Simulation summary

PET-OMAD-S (machine-learned potential) gives ordered Hf0.75Zr0.25Se2 (P1) a volume of the conventional unit cell (12 atoms) of 266.5 Å³. DFT-r2SCAN gives Rb2MgZn2Sn2S8 (C2) a cell volume V of 743.7 Å³ and a number of formula units Z of 2.